MgGeN2 (space group I-42d), temperature: 300; r²SCAN+rVV10; largest principal value of the r2SCAN BTE lattice thermal conductivity tensor at 300 K 72.55 W m-1 K-1; direction-averaged phonon thermal conductivity of the isotopically pure crystal at 300 K from the Boltzmann transport equation with r2SCAN 76.94 W m-1 K-1; τ_4ph⁻¹/τ_tot⁻¹ for heat-carrying modes (r2SCAN-BTE, T = 300 K) 2 %; mean free path above which phonons carry half of the heat at 300 K (Boltzmann transport, r²SCAN) 195.2 nm